DFT results

tetragonal Sr₂Mn₂CmO₇ [I4/mmm] by r2SCAN+U -> energy above hull 10 meV/atom, states at Fermi level 0.07 per eV per atom, unenhanced Sommerfeld coefficient 0.19 ×10⁻⁴ k_B/K per atom, density 7.23 g/cm³, net moment 0.00 μB per formula unit, formation energy with spin-orbit coupling -2.785 eV/atom
tetragonal Y₂Ni₃Ga₄Al [P4̄m2] by r²SCAN -> energy above hull 84 meV/atom, cohesive energy 4.33 eV/atom, states at Fermi level 0.53 per eV per atom, unenhanced Sommerfeld coefficient 12.6 mJ/(mol K²), density 6.61 g/cm³